DFT results

Compound	Space group	Theory	Result
IrOsSbTeSeS	Pca21, No. 29	r²SCAN+rVV10	unit cell volume (24 atoms) 459.8 Å³
ScAl3N4	P-43m, No. 215	PET-OMAD-S (machine-learned potential)	unit cell volume 91.01 Å³; number of formula units Z 1
Mg2InAl2	P2/m, No. 10	HSE06	unit cell volume 102.4 Å³; number of formula units Z 1
L12 Au3Cu	-	EAM (force field)	unit cell volume (Z = 1) 61.21 Å³
Zr2RuRh	Amm2, No. 38	BLYP	unit cell volume (16 atoms) 302.0 Å³; volume per atom 18.87 Å³
Ti5Ru4Al	P4/mmm, No. 123	MACE-MPA-0 (machine-learned potential)	unit cell volume 148.6 Å³; number of formula units Z 1
Ru2GaAl	Fm-3m, No. 225	r²SCAN	unit cell volume 213.8 Å³; number of formula units Z 4; volume per atom 13.36 Å³
Sr4Ni3P	Pmm2	HSE06	unit cell volume 209.3 Å³; number of atoms in the cell 8